Calculations on an atomically thin sheet of Te2As2S (bilayer, parallel stacking, Te over Te) with PET-MAD-S 1.6+D3(BJ) (machine-learned potential) yield a bilayer binding energy of 0.220 J m⁻².
With r²SCAN+D4, we obtain for an atomically thin sheet of Po2Bi2S (2L, parallel, top-layer Po over bottom-layer S) a bilayer binding energy of 0.282 J m⁻².